First-principles data

CdMgO2 (P4/mmm) was studied in r2SCAN, where its cell volume equals 46.25 Å³, its number of atoms in the cell equals 4 and its volume per atom equals 11.56 Å³.
ScAuF4 (P4/mmm) was studied in WC, where its unit cell volume (6 atoms) equals 76.93 Å³.
Within PBE, ScFeC (P-62m) is found to have a volume of the unit cell (Z = 3) of 96.75 Å³ and a volume per atom of 10.75 Å³.
Within HSE06, LuZn3N3 (P63/mmc) is found to have a unit cell volume (14 atoms) of 169.1 Å³.